Calculated properties

formula & space group & method & remark & total magnetic moment per formula unit [μB] \\
\hline
hexagonal CePdSb & P6$_3$/mmc & r²SCAN & the magnetic order is undecided & 0.00 \\
Sr2CuO2Cl & R-3m & r2SCAN+rVV10 & - & 0.00 \\
tetragonal Ba$_2$LaFe$_3$O$_8$ & P4/mmm & r²SCAN & - & 0.00 \\
L12 TiNi3 & Pm-3m & r²SCAN & - & 0.00 \\
tetragonal Ag$_2$CuAsS$_4$ & I$\bar{4}$ & r²SCAN & - & 0.00 \\
hexagonal KBaBi & P$\bar{6}$2m & r2SCAN+rVV10 & - & 0.00 \\
monoclinic Lu$_2$CdSe$_4$ & P2/c & r2SCAN+rVV10 & - & 0.00 \\
BaTl6 & R-3m & r²SCAN & - & 0.00 \\
Li5Cu2Ge2 & P-3m1 & r²SCAN & - & 0.00 \\
triclinic CdIn$_3$AsTe$_4$ & P1 & HSE & - & 0.00 \\
TiBiFe2O6 & No. 146 & r²SCAN & - & 0.02 \\
monoclinic CrMnSe$_4$ & C2/m & r2SCAN+rVV10 & - & 5.27 \\
cubic ZnNiAl$_4$O$_8$ & F$\bar{4}$3m & r2SCAN+U & - & 0.00 \\
LuRh3B & Pm-3m & GGA-PBE & - & 0.00 \\
tetragonal CdNi$_2$O$_4$ & I4$_1$/amd & r²SCAN & the magnetic order is undecided & 2.00 \\
monoclinic Sr$_2$Gd$_2$Lu$_2$NiTe$_5$ & Cm & r²SCAN & the magnetic order is undecided & 0.00 \\